FrAgSnCl2F4 [C2, no. 5], ε_biax = +0.8% in the (001) plane
functional: HSE06+BSE
binding energy of the lowest direct exciton: 2.087 eV

KNaTiF6 [P312]
functional: G0W0+BSE
binding energy of the lowest direct exciton: 4.255 eV
energy of the lowest bright exciton: 6.283 eV
refractive index at 589 nm with excitons: 1.429

C3IN [P2_1/m, no. 11], fixed C3BrN cell
functional: HSE06+BSE
binding energy of the lowest direct exciton: 1.525 eV
refractive index at 589 nm with excitons: 2.374

reidite (ZrSiO4) [I41/a], at 10 GPa
functional: HSE06+BSE
binding energy of the lowest direct exciton: 0.779 eV
energy of the lowest bright exciton: 5.402 eV
refractive index at 589 nm with excitons: 2.111
experiment: ZrSiO4 (zircon, I41/amd) at ambient pressure: refractive index 1.95 (at 589 nm)

Freon 13 [Cmc2_1, no. 36], at 6 GPa
functional: HSE06+BSE
binding energy of the lowest direct exciton: 3.489 eV
energy of the lowest bright exciton: 7.265 eV
refractive index at 589 nm with excitons: 1.621

potassium iodate [P6_3, no. 173]
functional: HSE06+BSE
binding energy of the lowest direct exciton: 3.239 eV
energy of the lowest bright exciton: 3.269 eV
refractive index at 589 nm with excitons: 1.682
experiment: KIO3 (triclinic, P1): refractive index 1.8343 (single crystal, at 589 nm, greatest principal value, 298 K)

Na2SrPbCl6 [R3]
functional: HSE06+BSE
binding energy of the lowest direct exciton: 1.059 eV
energy of the lowest bright exciton: 4.324 eV
refractive index at 589 nm with excitons: 1.962

calcium dioxide [C2/c, no. 15], +3% strain along [010], no Poisson relaxation
functional: HSE06+BSE
binding energy of the lowest direct exciton: 2.029 eV
energy of the lowest bright exciton: 4.725 eV
refractive index at 589 nm with excitons: 1.855
experiment: unstrained CaO2 (tetragonal, I4/mmm): refractive index 1.895 (at 589 nm)

magnesium metasilicate post-perovskite [Cmcm, no. 63]
functional: HSE06+BSE
binding energy of the lowest direct exciton: 0.508 eV
energy of the lowest bright exciton: 6.589 eV
refractive index at 589 nm with excitons: 1.813
experiment: MgSiO3 (clinoenstatite, P21/c): refractive index 1.66 (at 589 nm)

BaP2O4H4 [Ccce]
functional: G0W0+BSE
binding energy of the lowest direct exciton: 1.329 eV
energy of the lowest bright exciton: 6.449 eV
refractive index at 589 nm with excitons: 1.722

NaInGeO4 [I-4, no. 82]
functional: G0W0+BSE
binding energy of the lowest direct exciton: 0.815 eV
energy of the lowest bright exciton: 4.719 eV
refractive index at 589 nm with excitons: 1.724

vacancy-ordered double perovskite cesium hexabromozirconate
functional: HSE06+BSE
binding energy of the lowest direct exciton: 1.426 eV
energy of the lowest bright exciton: 2.814 eV

C4H5IN2O [P-1], at 2 GPa
functional: HSE06+BSE
binding energy of the lowest direct exciton: 1.374 eV
energy of the lowest bright exciton: 3.993 eV
refractive index at 589 nm with excitons: 1.996

ScInNb2O8 [P2, no. 3]
functional: HSE06+BSE
binding energy of the lowest direct exciton: 0.518 eV
energy of the lowest bright exciton: 4.547 eV
refractive index at 589 nm with excitons: 2.320

NaCu3TiS4 [P-43m, no. 215]
functional: HSE06+BSE
binding energy of the lowest direct exciton: 0.556 eV
energy of the lowest bright exciton: 2.744 eV

PbGeAl2F10 [C2, no. 5]
functional: HSE06+BSE
binding energy of the lowest direct exciton: 1.689 eV
energy of the lowest bright exciton: 4.533 eV
refractive index at 589 nm with excitons: 1.723